formula, symmetry, theory, result
Ba2Si (dibarium silicide), Pnma, DFT-r2SCAN, percent expansion of the a axis for 1% volume expansion 0.44; Δb/b (%) per 1% ΔV/V 0.32; % change in c per 1% change in cell volume 0.24
C2Co3O10Se2, C2/m, r2SCAN+U, percent expansion of the a axis for 1% volume expansion 0.20; Δb/b (%) per 1% ΔV/V 0.37; % change in c per 1% change in cell volume 0.58
LaNi2Si, R-3m, DFT-r2SCAN, percent expansion of the a axis for 1% volume expansion 0.30; % change in c per 1% change in cell volume 0.41
Rb(HF)(H2PO4), Pna21, DFT-r2SCAN, percent expansion of the a axis for 1% volume expansion 0.26; Δb/b (%) per 1% ΔV/V 0.19; % change in c per 1% change in cell volume 0.55
CrB-type CaSi, Cmcm, DFT-r2SCAN, percent expansion of the a axis for 1% volume expansion 0.35; Δb/b (%) per 1% ΔV/V 0.37; % change in c per 1% change in cell volume 0.28
Ga2Al3O8, C2/m, DFT-r2SCAN, percent expansion of the a axis for 1% volume expansion 0.32; Δb/b (%) per 1% ΔV/V 0.31; % change in c per 1% change in cell volume 0.31
La2SrZn6, P6/mmm, DFT-r2SCAN, percent expansion of the a axis for 1% volume expansion 0.17; % change in c per 1% change in cell volume 0.67
eta-trimanganese dinitride, -, DFT-r2SCAN, percent expansion of the a axis for 1% volume expansion 0.35; % change in c per 1% change in cell volume 0.29
CuRb2Se4Ta, Fddd, r2SCAN+rVV10, percent expansion of the a axis for 1% volume expansion 0.10; Δb/b (%) per 1% ΔV/V 0.49; % change in c per 1% change in cell volume 0.41
chalcopyrite copper aluminum selenide, I-42d, DFT-r2SCAN, percent expansion of the a axis for 1% volume expansion 0.35; % change in c per 1% change in cell volume 0.30